Compound & Symmetry & Functional & Result \\
\hline
In$_{3}$GaP$_{3}$As & R3m & DFT-LDA & volume of the unit cell (hexagonal axes) 581.9 Å³; number of formula units Z 3 \\
K$_{2}$Na$_{2}$NpS$_{4}$ & C2/m & r2SCAN+rVV10 & volume of the unit cell 512.5 Å³; number of formula units Z 2; volume per atom 28.47 Å³ \\
CaMgAu$_{2}$ & C2/m & optB88-vdW & volume of the unit cell (8 atoms) 173.9 Å³ \\
CrNi & P4/mmm & DFT (PBEsol) & volume of the unit cell (2 atoms) 21.30 Å³ \\
Sr$_{8}$SiBi$_{2}$Te$_{3}$ & C2 & r2SCAN+rVV10 & volume of the unit cell (28 atoms) 982.8 Å³ \\
MgHg5S3Te3 & P3m1 & r2SCAN meta-GGA & volume of the unit cell 364.3 Å³; number of atoms in the cell 12; volume per atom 30.35 Å³ \\
PtNi$_{3}$GeSi$_{3}$ & Pm & r2SCAN meta-GGA & volume of the unit cell 104.7 Å³; number of formula units Z 1 \\
InGaTe5 & I-4 & r2SCAN meta-GGA & volume of the unit cell 482.4 Å³; number of atoms in the cell 14; volume per atom 34.46 Å³ \\
Al2O3 & R3m & PW91 & volume of the unit cell (hexagonal axes, Z = 3) 139.3 Å³ \\
Fe(BF$_{4}$)F & P4/n & r2SCAN+U & volume of the unit cell 161.8 Å³; number of formula units Z 2 \\
VFe & Pm$\bar{3}$m & DFT-LDA & volume of the unit cell (2 atoms) 22.12 Å³ \\
Hf$_{2}$WC$_{3}$ & P$\bar{3}$m1 & BLYP & volume of the unit cell (6 atoms) 72.86 Å³ \\
K$_{3}$NaMnO$_{4}$ & C2/c & PBE+U & volume of the unit cell 720.4 Å³; number of atoms in the cell 36 \\
Pd$_{2}$In$_{3}$ & P$\bar{3}$m1 & r2SCAN+rVV10 & volume of the unit cell 98.35 Å³; number of formula units Z 1 \\
Rb$_{3}$AuSn$_{4}$ & Pmmn & DFT (PBEsol) & volume of the unit cell (Z = 2) 611.3 Å³ \\
Zr$_{3}$NbCN$_{3}$ & Amm2 & DFT (PBEsol) & volume of the unit cell (Z = 2) 186.7 Å³ \\
Sc12Fe6Ga & Im-3 & r2SCAN meta-GGA & volume of the unit cell (Z = 2) 738.0 Å³; volume per atom 19.42 Å³ \\
Ta$_{2}$GaC & R$\bar{3}$m & LAK & volume of the unit cell (hexagonal axes) 177.8 Å³; number of formula units Z 3 \\
Ba$_{2}$IrO$_{5}$ & Pnma & r2SCAN meta-GGA & volume of the unit cell (32 atoms) 482.6 Å³ \\
IrHg$_{4}$ & Im$\bar{3}$m & r2SCAN meta-GGA & volume of the unit cell (Z = 2) 246.6 Å³; volume per atom 24.66 Å³ \\
Na4Zn3Ni9O16 & P-1 & r2SCAN meta-GGA & volume of the unit cell (32 atoms) 301.4 Å³ \\
ε-Hf$_{3}$N$_{2}$ & - & r2SCAN meta-GGA & volume of the unit cell (hexagonal axes) 207.9 Å³; number of formula units Z 3 \\
NbTi$_{2}$Sn$_{2}$S$_{10}$ & C2/m & r2SCAN+D3(BJ) & volume of the unit cell 632.6 Å³; number of formula units Z 2 \\
CaGa$_{2}$Sb$_{2}$ & R$\bar{3}$m & PET-MAD-S 1.6 (machine-learned potential) & volume of the unit cell (hexagonal axes) 420.3 Å³; number of atoms in the cell 15 \\